Computed values

With r2SCAN, we obtain for CdHgS₂ (Cm) a conventional cell volume of 413.2 Å³ and a number of formula units Z of 4.

With PBEsol, we obtain for MoRu₃Ge₄ (R3) a unit-cell volume (hexagonal axes) of 343.1 Å³, a number of atoms in the cell of 24 and a volume per atom of 14.29 Å³.

Calculations on Ca5Bi2O2 (P4/mmm) with MS2 yield a conventional cell volume of 216.3 Å³ and a number of formula units Z of 1.

With SevenNet-l3i5 (machine-learned potential), we obtain for Ag₄IrNiAl₆ (P4mm) a volume of the unit cell (12 atoms) of 185.4 Å³ and a volume per atom of 15.45 Å³.

Calculations on ZrTi₆Sn₄ (R3̄m) with PBEsol yield a unit-cell volume (hexagonal axes, Z = 3) of 616.7 Å³.

With PET-OMat-S (machine-learned potential), we obtain for Co₃RuCu₂Al₆ (I4mm) a volume of the conventional unit cell (Z = 2) of 300.7 Å³.

Calculations on rock-salt barium sulphide (Fm3̄m) with PBEsol yield a unit cell volume of 253.9 Å³ and a number of formula units Z of 4.

Calculations on Ta₂MoPt (Fm3̄m) with LAK yield a unit-cell volume (Z = 4) of 275.6 Å³.

Calculations on Mg₃ZnO₄ (Pm3̄m) with PET-OMAD-S (machine-learned potential) yield a unit cell volume of 75.74 Å³, a number of formula units Z of 1 and a volume per atom of 9.468 Å³.

Calculations on Be₃TiO₅ (P2₁) with r2SCAN yield a cell volume V (18 atoms) of 146.5 Å³ and a volume per atom of 8.140 Å³.

With r2SCAN+U, we obtain for Tl₃Cd₂MnF₉ (P3̄m1) a unit-cell volume of 247.0 Å³ and a number of formula units Z of 1.

Calculations on Zr₂PdSb₃ (P4̄m2) with PET-OMAD-S (machine-learned potential) yield a cell volume V (6 atoms) of 130.6 Å³.